DFT results

Al4SiCN4 [R3m, #160] by HSEsol => volume of the unit cell (hexagonal axes) 307.5 Å³, number of formula units Z 3
LiBO2 [P21/c, #14] by HSE => volume of the unit cell 152.8 Å³, number of atoms in the cell 16
ZrHfN2 [Pmmn, #59] by GGA-PBE => volume of the unit cell 95.47 Å³, number of formula units Z 2
TiNbZn2 [P4/mmm] by PET-OMAD-S (machine-learned potential) => volume of the unit cell 60.45 Å³, number of formula units Z 1